Calculated properties

| compound | space group | method | remark | result |
|---|---|---|---|---|
| In2Ga3N5 | P3m1 | r²SCAN | - | unit-cell volume 260.4 Å³; number of formula units Z 2 |
| NbTaSr2N2O4 | I4, #79 | TPSS | doubtful: the pseudopotential, basis or grid may have caused an error | unit-cell volume 270.0 Å³; number of formula units Z 2; volume per atom 13.50 Å³ |
| Ga5PAs2Sb2 | R3m, #160 | DFT-LDA | - | unit-cell volume (hexagonal axes) 714.7 Å³; number of atoms in the cell 30 |
| SbVTe4 | P63/mmc | PBE+D3(BJ) | - | unit-cell volume 322.1 Å³; number of formula units Z 2 |